DFT results

r2SCAN meta-GGA predicts that V2TiC2 (space group Immm, no. 71) has a Ti-projected mean phonon frequency of 262 cm⁻¹, a V-projected mean phonon frequency of 302 cm⁻¹ and a C-projected mean phonon frequency of 641 cm⁻¹.
GGA-PBEsol predicts that ZnRh2Nb (space group I4/mmm, no. 139) has a lowest optical-branch frequency at the BZ center (negative for an imaginary mode) of 153.3 cm⁻¹, a ρ_ph(300 K) in the ab plane of 27.57 uOhm cm, an e-ph resistivity at 300 K (I ∥ c) of 6.363 uOhm cm, an EPC constant λ of 0.256 and an electron MFP at 300 K of 10.73 nm.
r2SCAN meta-GGA gives AuPd2Hf2 (space group I4/mmm, no. 139) a formation energy from the elements of -0.7 eV/atom.
GGA-PBEsol gives the MnSr3N3 (0001) surface (space group P6_3/m, no. 176) (13.0 Å film) a surface energy of 0.6 J/m².